DFT results

compound & space group & method & remark & result \\
\hline
SSb$_{2}$Te$_{2}$ & R$\bar{3}$m, no. 166 & HSE06+D3 & - & unit cell volume (hexagonal axes, Z = 3) 413.2 Å³; volume per atom 27.55 Å³ \\
SrPt3Al2 & P6/mmm & rev-vdW-DF2 & - & unit cell volume 110.8 Å³; number of atoms in the cell 6 \\
AlSc$_{2}$Zn & P4/mmm, no. 123 & GGA-PBEsol & - & unit cell volume 73.56 Å³; number of atoms in the cell 4 \\
CeIrGe3 & I4mm & GGA-PBEsol & - & unit cell volume 190.3 Å³; number of formula units Z 2 \\
Ca$_{2}$O$_{6}$RuSc & Fm$\bar{3}$m, no. 225 & MACE-MPA-0 (machine-learned potential) & not the ground state & unit cell volume (40 atoms) 507.0 Å³ \\
S$_{4}$Sc$_{5}$Se & R$\bar{3}$m, no. 166 & r²SCAN & - & unit cell volume (hexagonal axes) 545.7 Å³; number of formula units Z 3 \\
AcBiTe & I4/mmm, no. 139 & r²SCAN & - & unit cell volume (Z = 4) 428.8 Å³ \\
Sm2V2O3S2 & I4/mmm & r²SCAN & - & unit cell volume 274.1 Å³; number of atoms in the cell 18 \\
Mn$_{2}$O$_{5}$Si & Cmc2$_{1}$, no. 36 & PBE+U & - & unit cell volume (32 atoms) 344.6 Å³; volume per atom 10.77 Å³ \\
AuIn$_{2}$La$_{3}$Mg$_{3}$ & P$\bar{6}$2m, no. 189 & r²SCAN & - & unit cell volume 249.2 Å³; number of formula units Z 1 \\
AgNa$_{3}$Te$_{2}$ & Ibam, no. 72 & r2SCAN+rVV10 & - & unit cell volume (Z = 4) 754.3 Å³ \\
ZrPtSe3Te & P3m1 & r2SCAN+D3(BJ) & - & unit cell volume (Z = 1) 148.7 Å³ \\
CNb & P6$_{3}$mc, no. 186 & r²SCAN & - & unit cell volume 225.2 Å³; number of formula units Z 8 \\
Cu$_{2}$GaS$_{4}$Tl & I$\bar{4}$, no. 82 & GGA-PBEsol & - & unit cell volume (16 atoms) 322.2 Å³ \\
Ga2NP & P3m1 & r²SCAN & - & unit cell volume (4 atoms) 62.52 Å³; volume per atom 15.63 Å³ \\
FeO$_{2}$Rb & Pna2$_{1}$, no. 33 & PBE+U & - & unit cell volume (Z = 4) 288.8 Å³; volume per atom 18.05 Å³ \\
ScTcC2 & R-3m & GGA-PBE & - & unit cell volume (hexagonal axes, 12 atoms) 130.2 Å³; volume per atom 10.85 Å³ \\
Hf3ZrB6 & Amm2 & r²SCAN & - & unit cell volume 224.0 Å³; number of formula units Z 2 \\
KMnCl4 & P-1 & r2SCAN+U+rVV10 & - & unit cell volume 461.5 Å³; number of atoms in the cell 18 \\
Al$_{3}$As$_{5}$Ga$_{3}$N & Pmm2, no. 25 & GGA-PBE & - & unit cell volume 255.6 Å³; number of atoms in the cell 12; volume per atom 21.30 Å³ \\
Se$_{3}$TeTiW & P3m1, no. 156 & rVV10 & - & unit cell volume 278.0 Å³; number of atoms in the cell 12; volume per atom 23.17 Å³ \\
BaCl$_{6}$Th & P$\bar{6}$, no. 174 & r2SCAN+rVV10 & - & unit cell volume (8 atoms) 226.6 Å³ \\
Al$_{3}$Co$_{2}$Mn & P4/mmm, no. 123 & r²SCAN & doubtful & unit cell volume (Z = 1) 71.89 Å³ \\
ordered RbSbS$_{0.5}$Se$_{1.5}$ & P1, no. 1 & MACE-MPA-0 (machine-learned potential) & - & unit cell volume 303.3 Å³; number of atoms in the cell 8; volume per atom 37.92 Å³ \\